Calculated properties

We ran DFT-PBE on Ba2SeO in P4/mmm, #123 (remark: doubtful: the cell and its end members may not have kept one structure) and found that its mixing energy relative to BaO and BaSe in the Fm-3m structure is 299.2 meV atom⁻¹. When BP grown in a hydrogen ambient (10^−3 bar, 1100 °C, anion share 0.35) with Be at a doping level of 10^18 cm⁻³ and given a post-growth anneal at 575 °C is calculated with HSE (25% exact exchange, 33% in cubic BN) defect energies in mass action, the log10 of the p-type carrier density in 1/cm³ is 17.77 and the chemical-potential supersaturation is -0.508 eV. We ran PET-MAD-S 1.6 (machine-learned potential) on LaRu2Si2 in I4/mmm, #139 and found that its volume per atom is 18.0 A^3/atom. We ran DFT (r2SCAN) on Mg5CuHg3 in P-62m, #189 and found that its heat of formation is -0.11 eV per atom. When NaLi3Cl4 in P-43m, #215 is calculated with DFT-PBE, the volume per atom is 23.2 A^3/atom. We ran DFT (r2SCAN) on LiSmO2 in P4/mmm, #123 (remark: 4f moments left out) and found that its net magnetization is 0.00 Bohr magnetons per atom. When Ta2Mo3B4 in P-4m2, #115 (no spin) is calculated with DFT-PBE, the density ρ is 11.18 g/cm^3, the atomization energy per atom is 7.28 eV per atom and the Fermi-level density of states is 0.39 per eV per atom. We ran r2SCAN+rVV10 on Rb3WO3F3 in R3 and found that its volume per atom is 18.5 A^3/atom.